{"compound": "GaIn₃", "space_group": "Pmmn", "method": "r2SCAN", "resistivity times mean free path along worst axis [×10⁻¹⁶ Ω m²]": 13.0}
{"compound": "BaIn₇Sn₅", "space_group": "Imm2", "method": "r2SCAN", "resistivity times mean free path along worst axis [×10⁻¹⁶ Ω m²]": 24.3}
{"compound": "Ag₃Ca₂Pd₂", "space_group": "C2/m", "method": "r2SCAN", "resistivity times mean free path along worst axis [×10⁻¹⁶ Ω m²]": 20.9}
{"compound": "Ga₃LaZn₃", "space_group": "P2₁/m", "method": "r2SCAN", "resistivity times mean free path along worst axis [×10⁻¹⁶ Ω m²]": 30.9}
{"compound": "LaPd₈Pt₄", "space_group": "I4/mmm", "method": "r2SCAN", "resistivity times mean free path along worst axis [×10⁻¹⁶ Ω m²]": 15.5}
{"compound": "NaAm5Se8", "space_group": "I-4", "method": "r²SCAN+rVV10", "resistivity times mean free path along worst axis [×10⁻¹⁶ Ω m²]": 71.2, "spin polarisation of current [%]": 100}
{"compound": "B₂CoSc", "space_group": "Pnma", "method": "r2SCAN", "resistivity times mean free path along worst axis [×10⁻¹⁶ Ω m²]": 48.8}
{"compound": "Ca₂Ga₂Zn₁₅", "space_group": "R-3m", "method": "r2SCAN", "resistivity times mean free path along worst axis [×10⁻¹⁶ Ω m²]": 20.0}
{"compound": "Al₄BaZn₉", "space_group": "I4/mcm", "method": "r2SCAN", "resistivity times mean free path along worst axis [×10⁻¹⁶ Ω m²]": 21.2}
{"compound": "AlNiTi", "space_group": "Amm2", "method": "r2SCAN", "resistivity times mean free path along worst axis [×10⁻¹⁶ Ω m²]": 21.4, "spin polarisation of current [%]": -34}
{"compound": "Cr₂MoPt₉", "space_group": "P4/mmm", "method": "r2SCAN", "resistivity times mean free path along worst axis [×10⁻¹⁶ Ω m²]": 15.4, "spin polarisation of current [%]": 26}
{"compound": "BaMn₂Sn₂", "space_group": "I4/mmm", "method": "r2SCAN", "resistivity times mean free path along worst axis [×10⁻¹⁶ Ω m²]": 262}
{"compound": "Cu2AgGa2", "space_group": "Cmmm", "method": "r2SCAN", "resistivity times mean free path along worst axis [×10⁻¹⁶ Ω m²]": 14.5}
{"compound": "TiCrAs", "space_group": "Pnma", "method": "r2SCAN", "resistivity times mean free path along worst axis [×10⁻¹⁶ Ω m²]": 70.0}
{"compound": "Al₄Fe₅V", "space_group": "P4/mmm", "method": "r2SCAN", "resistivity times mean free path along worst axis [×10⁻¹⁶ Ω m²]": 51.0, "spin polarisation of current [%]": -43}
{"compound": "MnPu₂Si₂", "space_group": "C2/m", "method": "r2SCAN", "resistivity times mean free path along worst axis [×10⁻¹⁶ Ω m²]": 62.5, "spin polarisation of current [%]": -66}